MoMn2Co3B3 (space group Pmma), (201) surface by r²SCAN -> specific surface energy 2.97 J/m^2
Cd4ZnS4Se (space group R3m), (11-20) surface, 8.2 Å film by HSE06 -> specific surface energy 0.38 J/m^2